First-principles data

formula  symmetry  theory  result
Mn2TiO6  C2/m  r2SCAN+U+rVV10  monolayer thickness between outermost atomic centers 1.91 Å; interlayer d-spacing of the bulk 4.40 Å; min. interlayer contact length 2.97 Å
C12H12Br2CdN2O2  P-1  r2SCAN+rVV10  monolayer thickness between outermost atomic centers 9.45 Å; interlayer d-spacing of the bulk 7.89 Å; min. interlayer contact length 2.23 Å
ScAlSe3  Ama2  r2SCAN+rVV10  monolayer thickness between outermost atomic centers 7.58 Å; interlayer d-spacing of the bulk 10.72 Å; min. interlayer contact length 3.74 Å
VOF3 (vanadium(V) oxyfluoride)  P21/c, No. 14  r2SCAN+rVV10  monolayer thickness between outermost atomic centers 4.07 Å; interlayer d-spacing of the bulk 5.73 Å; min. interlayer contact length 2.72 Å
Mn2Ga2S5  P-3m1, No. 164  r2SCAN+rVV10  monolayer thickness between outermost atomic centers 12.05 Å; layer strain upon isolation from the bulk 0.0 %; interlayer d-spacing of the bulk 15.22 Å; min. interlayer contact length 3.81 Å